DFT-r2SCAN run on SrPtAgAl5 (space group Imm2) finished: energy above the convex hull = 31 meV atom⁻¹, cohesive energy = 4.08 eV/atom, DOS at the Fermi level = 0.26 per eV per atom, γ_bare = 4.88 mJ/(mol K²), density = 5.65 g/cm^3, ΔEf with SOC = -0.535 eV/atom
DFT-r2SCAN run on LaPd2In2 (space group I4/mmm) finished: energy above the convex hull = 76 meV atom⁻¹, cohesive energy = 4.11 eV/atom, DOS at the Fermi level = 0.67 per eV per atom, γ_bare = 7.90 mJ/(mol K²), density = 8.48 g/cm^3